r2SCAN gives TaRu<sub>2</sub>Zn [Fm-3m] a ρ of 12.86 g/cm^3, a cohesive energy E<sub>c</sub> of 5.88 eV per atom and a DOS at E<sub>F</sub> of 0.84 per eV per atom.
r2SCAN gives Na<sub>2</sub>CaO [P4/nmm] a magnetization M of 0.00 μB/atom.
r2SCAN predicts that Zr<sub>5</sub>CAs<sub>3</sub> [P6<sub>3</sub>/mcm] has a ρ of 7.34 g/cm^3, a decomposition energy (negative if stable) of 56 meV per atom, a cohesive energy E<sub>c</sub> of 6.11 eV per atom and a DOS at E<sub>F</sub> of 0.56 per eV per atom.
r2SCAN gives NbGa3 [I4/mmm] an average DOS within approximately ±0.2 eV of the Fermi level of 0.138 states/eV per atom, a polarization-averaged intraband plasma energy of 2.147 eV, a Drude plasma frequency for light polarized in the basal plane of 2.081 eV, a c-axis Drude plasma frequency of 2.275 eV, a direction-averaged ρλ of 50.64 10⁻¹⁶ Ω m² and an ab-plane ρ × λ of 56.83 10⁻¹⁶ Ω m².
r2SCAN gives LiClO4 [I41/amd] a ρ of 2.50 g/cm^3, a decomposition energy (negative if stable) of 119 meV per atom and a cohesive energy E<sub>c</sub> of 2.96 eV per atom. In the lab, LiClO4 (orthorhombic, Pnma) shows a density of 2.428 g/cm³.
r2SCAN gives LaRuSbO6 [P312] a heat of formation of -2.08 eV per atom.
r2SCAN gives Na3Sn [Pm-3m] a ρ of 2.72 g/cm^3, a cohesive energy E<sub>c</sub> of 1.72 eV per atom and a DOS at E<sub>F</sub> of 0.574 per eV per atom.
r2SCAN predicts that Cr<sub>2</sub>VO<sub>5</sub> [Cc] has a ρ of 4.90 g/cm^3 and a cohesive energy E<sub>c</sub> of 5.72 eV per atom.
PBEsol predicts that Cu<sub>2</sub>MoRu [P4/mmm] has a lowest q = 0 optical phonon frequency ν<sub>opt</sub> (minus sign if imaginary) of 113.4 cm⁻¹, a phonon-limited basal-plane resistivity at 300 K of 11.33 micro-ohm cm, a phonon-limited resistivity along the c axis at 300 K of 90.89 micro-ohm cm, an electron-phonon coupling constant λ of 0.591 and a conduction-electron mean free path at 300 K of 5.497 nm.
r2SCAN with spin-orbit coupling in second variation gives FeBr3 [R-3c] a μ<sub>orb</sub> of the most magnetic atom (r2SCAN) of 0.063 μ_B.
r2SCAN predicts that LiSr<sub>2</sub>AgSb<sub>2</sub> [Pmmn] has a static relative permittivity of 20.5.
r2SCAN predicts that AlB<sub>2</sub>N<sub>2</sub>P [P3m1] (-1.5% biaxial strain in the (0001) plane) (remark: doubtful: the k-mesh, or the interpolation on it, may be too coarse) has a shortest bond length from N to its first coordination sphere of 1.526 Å and a longest N bond length in the first coordination shell of 1.569 Å.